| formula | space group | case | theory | result |
|---|---|---|---|---|
| tetragonal Ti-Pd compound TiPd2 | #139 | paired Pd-on-Ti and Ti-on-Pd antisites, charge: 0 | r2SCAN meta-GGA | energy to exchange two nearby atoms 1.31 eV |
| W | Fm-3m | - | AM05+SOC | density of states within about 0.2 eV of the Fermi level 0.995 states/eV per atom; mean Fermi velocity 4.802 10⁵ m/s |